Computed values

According to r2SCAN meta-GGA, Y2MnCo3Ge4 (P-4m2) has a bulk resistivity times mean free path along the axis where the product is largest of 86.3 ×10⁻¹⁶ Ω m².
At the r2SCAN meta-GGA level, BaLaBiCuO₅ (P4mm) shows a closest Cu–O contact distance of 2.01 angstrom, a closest Bi–O contact distance of 2.26 angstrom, a closest La–O contact distance of 2.48 angstrom and a closest Ba–O contact distance of 2.82 angstrom.
At the r2SCAN meta-GGA level, HfZr₂Cu (P4/mmm) shows a K0 of 111 GPa.
At the r2SCAN+rVV10 level, Cr₂AlC(0001) on top of SrTa₂O₆(101) shows a closest atomic contact across the interface of 1.84 angstrom and an interface dipole of 2.32 eV.
According to r2SCAN meta-GGA, SrGa2P2 (P2/m) has an electron effective mass along b of 0.14 m₀, an effective mass mn* for electrons 2° away from the a axis of 0.89 m₀ and an electron effective mass at 2° from c* of 1.6 m₀.
At the r2SCAN+rVV10 level, K₃Pu₃TeS₈ (R-3m) shows a mean Bader charge on potassium atoms of 0.82 e, a mean Bader charge on plutonium atoms of 1.82 e, a mean Bader charge on tellurium atoms of 1.27 e and a mean Bader charge on sulfur atoms of -1.15 e.
At the r2SCAN+rVV10 level, C₁₁H₈N₃NiS₄ (P-1) shows a mean Bader charge on nickel atoms of 0.58 e, a mean Bader charge on carbon atoms of 0.21 e, a mean Bader charge on nitrogen atoms of -1.32 e, a mean Bader charge on hydrogen atoms of 0.18 e and a mean Bader charge on sulfur atoms of -0.08 e.
At the r2SCAN+rVV10 level, glassy silicon lanthanum oxynitride (Si₀.₉₄La₀.₀₆O₀.₂₃₇N₁.₁₅₆) (remark: a learned potential made the glass) shows a material density of 3.296 g cm⁻³, a tensile modulus of 213.510 GPa, an average cation coordination of 4.220, a bond length (mean) of 1.826 angstrom and a ΔEf of -1.397 eV per atom.